[r²SCAN] Hf4GeN2 [Cmcm]: ρλ product along the least favorable axis = 29.6 ×10⁻¹⁶ Ω m²
[r²SCAN] YBS₃O₁₂ [#15]: distance to the convex hull = 0.0 meV per atom, cohesive energy (E_coh) = 5.13 eV atom⁻¹, volumetric mass density = 3.04 g/cm³
[r²SCAN] CsRuTeO₆ [#74]: computed E_g = 0.9 eV
[r²SCAN+rVV10 shifted to the HSE06 gap] Rb₂Mg₅As₄ [#63]: computed excess of the optical onset over the energy gap = 0.06 eV, E_onset (direct absorption, α = 10/μm) = 3.11 eV, direct contribution to the absorption coefficient at 589 nm = 0.00 per μm, ideal solar conversion efficiency of a 0.5 micron thick PV cell without phonon-assisted absorption = 18.2 %